NiAs-type TiSb in P6₃/mmc, No. 194 by DFT-r2SCAN => mean Ti on-site force constant 122 N/m, mean Sb on-site force constant 141 N/m
Sc₃SiTe₂ in C2/m, No. 12 by DFT-r2SCAN => density ρ 4.84 g/cm3, decomposition energy ΔEd (compound minus competing phases) 3 meV per atom, E_coh 4.75 eV per atom, DOS(EF) 0.43 per eV per atom